Computed values

In2GeS (I-42d) was studied in r2SCAN+rVV10, where its F_vib(50 K) equals 28 meV per atom, its F_vib(100 K) equals 22 meV per atom, its F_vib(200 K) equals -1 meV per atom, its F_vib(298 K) equals -35 meV per atom, its F_vib(600 K) equals -182 meV per atom and its F_vib(1000 K) equals -437 meV per atom.
HfMo (Imma, #74) was studied in DFT (r2SCAN), where its L* equals 76, its color coordinate a* equals 0.00, its CIELAB b* equals -3 and its chroma in the CIE L*a*b* colour space equals 3.